Computed values

According to r²SCAN, scheelite-type YVO4 (at 600 kelvin) has a third-order force as a percentage of the second-order force for classical thermal displacements of 20, a four-phonon share of heat-carrying phonon scattering in per cent of 7 and a percentage contribution of tunneling to thermal conductivity of 16.
At the r²SCAN level, RbEu(SO4)2 [C2/c] (at 600 K) shows a third-order force as a percentage of the second-order force for classical thermal displacements of 19, a four-phonon share of heat-carrying phonon scattering in per cent of 23 and a percentage contribution of tunneling to thermal conductivity of 44.
According to r²SCAN, monoclinic Al3O4F [Cc] (at 600 kelvin) has a third-order force as a percentage of the second-order force for classical thermal displacements of 15, a four-phonon share of heat-carrying phonon scattering in per cent of 10 and a percentage contribution of tunneling to thermal conductivity of 21.
At the r²SCAN+rVV10 level, triclinic ordered GeSe0.25S0.75 [P-1] (at 600 kelvin) shows a third-order force as a percentage of the second-order force for classical thermal displacements of 26, a four-phonon share of heat-carrying phonon scattering in per cent of 16 and a percentage contribution of tunneling to thermal conductivity of 11.
According to r²SCAN, β-PrZnPO [R-3m] (at 600 K) has a third-order force as a percentage of the second-order force for classical thermal displacements of 26, a four-phonon share of heat-carrying phonon scattering in per cent of 12 and a percentage contribution of tunneling to thermal conductivity of 5.
According to r²SCAN, rhombohedral CaMg3(CO3)4 [R32] (at 600 kelvin) has a third-order force as a percentage of the second-order force for classical thermal displacements of 18.
At the r²SCAN+rVV10 level, rock-salt BaSe [Fm-3m] (at 600 K) shows a third-order force as a percentage of the second-order force for classical thermal displacements of 27, a four-phonon share of heat-carrying phonon scattering in per cent of 27 and a percentage contribution of tunneling to thermal conductivity of 1.
At the r²SCAN+rVV10 level, Ag2AsPS4 [P1] (at 300 K) shows a third-order force as a percentage of the second-order force for classical thermal displacements of 19, a four-phonon share of heat-carrying phonon scattering in per cent of 17 and a percentage contribution of tunneling to thermal conductivity of 11.
At the r²SCAN level, Ca4BiPO [I4mm] (at 300 K) shows a third-order force as a percentage of the second-order force for classical thermal displacements of 16, a four-phonon share of heat-carrying phonon scattering in per cent of 12 and a percentage contribution of tunneling to thermal conductivity of 8.
At the r²SCAN+rVV10 level, orthorhombic RbLiLa2Se4 [Cmcm] (at 600 kelvin) shows a third-order force as a percentage of the second-order force for classical thermal displacements of 29, a four-phonon share of heat-carrying phonon scattering in per cent of 22 and a percentage contribution of tunneling to thermal conductivity of 17.
At the r²SCAN level, cubic BaTaF7 [Pa-3] (at 300 kelvin) shows a third-order force as a percentage of the second-order force for classical thermal displacements of 16, a four-phonon share of heat-carrying phonon scattering in per cent of 17 and a percentage contribution of tunneling to thermal conductivity of 43.
According to r²SCAN+U, monoclinic VAs2O7 [P2_1] (at 300 kelvin) has a third-order force as a percentage of the second-order force for classical thermal displacements of 15, a four-phonon share of heat-carrying phonon scattering in per cent of 16 and a percentage contribution of tunneling to thermal conductivity of 14.
At the r²SCAN level, orthorhombic Li2PdP2O7 [Imma] (at 300 kelvin) shows a third-order force as a percentage of the second-order force for classical thermal displacements of 14, a four-phonon share of heat-carrying phonon scattering in per cent of 14 and a percentage contribution of tunneling to thermal conductivity of 7.
According to r²SCAN, monoclinic MnPdTiSe4 [Cm] (at 300 kelvin) has a third-order force as a percentage of the second-order force for classical thermal displacements of 22, a four-phonon share of heat-carrying phonon scattering in per cent of 9 and a percentage contribution of tunneling to thermal conductivity of 18.
At the r²SCAN+U level, monoclinic Nd2CoPtO6 [P2_1/c] (at 300 kelvin) shows a third-order force as a percentage of the second-order force for classical thermal displacements of 16, a four-phonon share of heat-carrying phonon scattering in per cent of 4 and a percentage contribution of tunneling to thermal conductivity of 6.
At the r²SCAN+rVV10 level, monoclinic ordered AuTe0.5S0.5 [Cm] (at 600 kelvin) shows a third-order force as a percentage of the second-order force for classical thermal displacements of 29, a four-phonon share of heat-carrying phonon scattering in per cent of 28 and a percentage contribution of tunneling to thermal conductivity of 2.
At the r²SCAN+U+rVV10 level, CsVI3 [P63/mmc] (at 300 K) shows a third-order force as a percentage of the second-order force for classical thermal displacements of 27, a four-phonon share of heat-carrying phonon scattering in per cent of 26 and a percentage contribution of tunneling to thermal conductivity of 12.
According to r²SCAN+U, monoclinic ZnCo4O8 [C2/m] (at 300 kelvin) has a third-order force as a percentage of the second-order force for classical thermal displacements of 14, a four-phonon share of heat-carrying phonon scattering in per cent of 14 and a percentage contribution of tunneling to thermal conductivity of 6.
According to r²SCAN+U, monoclinic Ni2V2O7 [P2_1/c] (at 600 kelvin) has a third-order force as a percentage of the second-order force for classical thermal displacements of 21, a four-phonon share of heat-carrying phonon scattering in per cent of 7 and a percentage contribution of tunneling to thermal conductivity of 16.
According to r²SCAN+U, orthorhombic TmCoO3 (at 600 kelvin) has a third-order force as a percentage of the second-order force for classical thermal displacements of 19, a four-phonon share of heat-carrying phonon scattering in per cent of 11 and a percentage contribution of tunneling to thermal conductivity of 10.
At the r²SCAN level, tetragonal ordered Sr0.8Ca0.2F2 [I4/m] (at 600 kelvin) shows a third-order force as a percentage of the second-order force for classical thermal displacements of 30, a four-phonon share of heat-carrying phonon scattering in per cent of 13 and a percentage contribution of tunneling to thermal conductivity of 24.
At the r²SCAN level, tetragonal TaO(AsO4) [P4/n] (at 600 kelvin) shows a third-order force as a percentage of the second-order force for classical thermal displacements of 20, a four-phonon share of heat-carrying phonon scattering in per cent of 11 and a percentage contribution of tunneling to thermal conductivity of 9.
At the r²SCAN+rVV10 level, monoclinic Nb2PtSe2S4 [C2/m] (at 600 kelvin) shows a third-order force as a percentage of the second-order force for classical thermal displacements of 22, a four-phonon share of heat-carrying phonon scattering in per cent of 15 and a percentage contribution of tunneling to thermal conductivity of 2.
According to r²SCAN, LaCr4Se8 [R-3m] (at 600 K) has a third-order force as a percentage of the second-order force for classical thermal displacements of 27, a four-phonon share of heat-carrying phonon scattering in per cent of 12 and a percentage contribution of tunneling to thermal conductivity of 11.